rVV10 gives SnFeCd (space group P4/nmm) a density of states within about 0.4 eV of the Fermi energy of 0.920 states/eV per atom, a Hill shear modulus of 22.36 GPa, a VRH Young's modulus of 59.72 GPa, a highest phonon frequency at q = 0 for the cell used in the calculation of 202.6 cm-1, a highest spin moment of any atom of 2.199 Bohr magnetons and a polycrystalline Poisson's ratio ν (Hill average) of 0.335.

SCAN gives Sn₂AuAg (space group Pnnm) a density of states within about 0.4 eV of the Fermi energy of 0.332 states/eV per atom.

LDA predicts that Nb₂W₄C₃Si₃ (space group P3m1) has a density of states within about 0.4 eV of the Fermi energy of 0.469 states/eV per atom.

rev-vdW-DF2 gives ZrNbCN (space group P3m1) a density of states within about 0.4 eV of the Fermi energy of 0.226 states/eV per atom.